PET-OMAD-S (machine-learned potential) predicts that chalcopyrite CdGeAs2 (space group I-42d) has a unit cell volume of 400.3 Å³, a number of formula units Z of 4 and a volume per atom of 25.02 Å³.
HISS gives B11 TiAu (space group P4/nmm) a volume of the conventional unit cell of 66.27 Å³, a number of formula units Z of 2 and a volume per atom of 16.57 Å³.
PBEsol predicts that LiBSnO4 (space group I-4) has a cell volume V (14 atoms) of 155.9 Å³.
r2SCAN predicts that MgCdPbSnTe4 (space group P2/m) has a unit cell volume (8 atoms) of 244.3 Å³.
PBEsol gives AgPd3Zn4 (space group R-3m) a unit-cell volume (hexagonal axes, 24 atoms) of 345.3 Å³.
r2SCAN gives Hf3MnIr2 (space group P4/mmm) a volume of the conventional unit cell (Z = 1) of 100.7 Å³.
r2SCAN+rVV10 gives Y7Sb3Se6 (space group P-31m) a cell volume V (Z = 1) of 465.3 Å³ and a volume per atom of 29.08 Å³.
MACE-MPA-0 (machine-learned potential) gives CoNiSi4 (space group Pmmn) a volume of the unit cell (12 atoms) of 157.8 Å³.
r2SCAN+rVV10 predicts that Rb3Ca2USe6 (space group C2/m) has a cell volume V (Z = 2) of 738.0 Å³.
MACE-MPA-0 (machine-learned potential) predicts that Pb2AlTaO6 (space group Fm-3m) has a conventional cell volume of 501.7 Å³, a number of atoms in the cell of 40 and a volume per atom of 12.54 Å³.
r2SCAN+rVV10 gives InAl7As8 (space group F-43m) a unit cell volume of 1494 Å³, a number of formula units Z of 4 and a volume per atom of 23.34 Å³.
r2SCAN gives Zr3CdC (space group Pm-3m) a volume of the unit cell (Z = 1) of 95.10 Å³.
HSE06 gives Co2CuAl3 (space group Cmmm) a cell volume of 140.9 Å³ and a number of atoms in the cell of 12.
LDA predicts that YNiAl (space group P-62m) has a conventional cell volume (9 atoms) of 153.5 Å³.
r2SCAN gives RhPt (space group P4/nmm) a volume of the unit cell of 58.26 Å³ and a number of atoms in the cell of 4.
PBE gives Ni2Cu3Al3 (space group P-6m2) a cell volume V of 106.5 Å³, a number of atoms in the cell of 8 and a volume per atom of 13.32 Å³.
MACE-MPA-0 (machine-learned potential) predicts that NiCuAl (space group P3m1) has a volume of the unit cell (Z = 1) of 37.30 Å³ and a volume per atom of 12.43 Å³.
vdW-DF2 gives ordered WS1.5Te0.5 (space group P3m1) a unit cell volume (6 atoms) of 134.1 Å³ and a volume per atom of 22.34 Å³.
HSEsol predicts that KSnAs (space group R3m) has a unit cell volume (hexagonal axes) of 276.9 Å³ and a number of formula units Z of 3.
r2SCAN+rVV10 predicts that Ho2CdS4 spinel has a unit cell volume (56 atoms) of 1385 Å³ and a volume per atom of 24.74 Å³.
r2SCAN gives La3AlC3 (space group Pmma) a cell volume of 307.9 Å³ and a number of atoms in the cell of 14.
SevenNet-l3i5 (machine-learned potential) predicts that TiVNb2O8 (space group C222) has a cell volume (24 atoms) of 308.6 Å³.
SevenNet-0 (machine-learned potential) gives cadmium diphosphide (CdP2) (space group I4122) a unit cell volume of 279.4 Å³ and a number of formula units Z of 4.
r2SCAN gives Mn3TiN4 (space group Pm-3m) a unit-cell volume of 74.16 Å³, a number of formula units Z of 1 and a volume per atom of 9.270 Å³.